Simulation summary

At the r2SCAN+rVV10 shifted to the HSE06 gap level, MgTe (Pmmn) shows a photon energy at which the direct absorption coefficient reaches 1 μm⁻¹ of 3.38 eV, a calculated absorption threshold measured from the band-gap energy of 0.14 eV, a photon energy at which the direct absorption coefficient reaches 10 μm⁻¹ of 4.04 eV, an α at 589 nm (direct transitions only) of 0.00 per μm and an ideal solar cell efficiency for a 0.5 μm thick absorber with direct absorption only of 2.0 %.